According to derived from diffusion Monte Carlo on cohesion (with LDA's fixed nodes) and from the RPA on formation and cohesion (on r2SCAN's orbitals), SeS7 (space group P1) has a RPA underbinding in the cohesive energy of 0.15 eV/atom.
At the derived from diffusion Monte Carlo on cohesion (with LDA's fixed nodes) and from the RPA on formation and cohesion (on r2SCAN's orbitals) level, strontium hexafluorosilicate (space group R-3m) shows a RPA underbinding in the cohesive energy of 0.28 eV/atom.